Calculated properties

Q: What does r2SCAN give for Ce1 Ga6 Ni1 (P4/mmm)?
A: The resistivity times mean free path along worst axis is 25.3 ×10⁻¹⁶ Ω m².

Q: What does r2SCAN give for In2 La2 Pd1 Pt3 (P3m1)?
A: The resistivity times mean free path along worst axis is 28.9 ×10⁻¹⁶ Ω m².

Q: What does r2SCAN give for YPt2Ag (I4/mmm)?
A: The resistivity times mean free path along worst axis is 16.9 ×10⁻¹⁶ Ω m².

Q: What does r2SCAN give for Ag3 Al2 Ga1 (P2$_1$/m)?
A: The resistivity times mean free path along worst axis is 17.1 ×10⁻¹⁶ Ω m².

Q: What does r2SCAN+rVV10 give for Se5 Sr4 Y1 (I4/m)?
A: The resistivity times mean free path along worst axis is 45.0 ×10⁻¹⁶ Ω m².

Q: What does r2SCAN give for Ag1 Ba2 Tl3 (Cm)?
A: The resistivity times mean free path along worst axis is 46.0 ×10⁻¹⁶ Ω m².

Q: What does r2SCAN give for Ir1 La2 Ni1 (Amm2)?
A: The resistivity times mean free path along worst axis is 19.8 ×10⁻¹⁶ Ω m².

Q: What does r2SCAN give for Ag2 Mg1 Y8 (C2/m)?
A: The resistivity times mean free path along worst axis is 48.8 ×10⁻¹⁶ Ω m² and the spin polarisation of current is -7 %.

Q: What does r2SCAN give for FePt4Au (P4/mmm)?
A: The resistivity times mean free path along worst axis is 19.3 ×10⁻¹⁶ Ω m² and the spin polarisation of current is 12 %.

Task: estimate the r2SCAN result for Al3 Gd2 Ni3 Y1 (Amm2).
Answer: resistivity times mean free path along worst axis 29.8 ×10⁻¹⁶ Ω m²

Task: estimate the r2SCAN result for Ca2MgScS4 (P2/m).
Answer: resistivity times mean free path along worst axis 30.8 ×10⁻¹⁶ Ω m²

Task: estimate the r2SCAN result for Fe1 Hf6 Zn2 (P$\bar{6}$2m).
Answer: resistivity times mean free path along worst axis 28.4 ×10⁻¹⁶ Ω m²

Task: estimate the r2SCAN result for Ca2MgAu2 (P4/mbm).
Answer: resistivity times mean free path along worst axis 16.0 ×10⁻¹⁶ Ω m²

Task: estimate the r2SCAN result for V3WMo4 (P4/mmm).
Answer: resistivity times mean free path along worst axis 7.80 ×10⁻¹⁶ Ω m²

Task: estimate the r2SCAN+rVV10 result for TaNiSe3 (P21/m).
Answer: resistivity times mean free path along worst axis 76.3 ×10⁻¹⁶ Ω m²

Q: What does r2SCAN give for Fe3 Ir6 Rh2 (P$\bar{1}$)?
A: The resistivity times mean free path along worst axis is 19.8 ×10⁻¹⁶ Ω m².